Simulation summary

triclinic SrLa3CoTi3O12 (P1) by DFT (r2SCAN) -> bulk modulus B0 174 GPa
trigonal MgCdS2 (P3m1) by DFT (r2SCAN) -> bulk modulus B0 60 GPa
In4NPAs2 (Pmm2) by PET-OMAD-S (machine-learned potential) -> bulk modulus B0 67 GPa
tetragonal YSi2TaS8 (I-4m2) by DFT (PBEsol) -> bulk modulus B0 86 GPa
hexagonal PaB2 (P6/mmm) by DFT (r2SCAN) -> bulk modulus B0 199 GPa
HgMgZn2SeTe3 (Pm) by MACE-MPA-0 (machine-learned potential) -> bulk modulus B0 40 GPa
orthorhombic antimony trisulfide by BEEF-vdW, Reuss's bound, as under hydrostatic pressure -> bulk modulus B0 13 GPa; vs measured: bulk modulus = 26.9 GPa
orthorhombic Y(CN2)F (Cmcm) by DFT (r2SCAN) -> bulk modulus B0 90 GPa